r2SCAN+rVV10 run on Si2O3(OH)2·2H2O (Cc) finished: cell volume V = 717.6 Å³, number of atoms in the cell = 60
r2SCAN run on Er2NiS (Cmcm) finished: cell volume V (Z = 4) = 317.9 Å³, volume per atom = 19.87 Å³
r2SCAN run on Ta6GeSi2 (P-62m) finished: cell volume V (9 atoms) = 148.2 Å³, volume per atom = 16.47 Å³
PBEsol run on scandium zinc gallium sulfide ScZn3GaS6 (No. 160) finished: cell volume V (hexagonal axes, 33 atoms) = 653.3 Å³